Q: What does SevenNet-0 (machine-learned potential) give for monoclinic W2CuMgO8 (P2)?
A: The unit-cell volume is 137.1 Å³ and the number of atoms in the cell is 12.